Simulation summary

Task: estimate the DFT-r2SCAN result for SrZn2 in I41/amd, tetragonal.
Answer: bulk modulus 40 GPa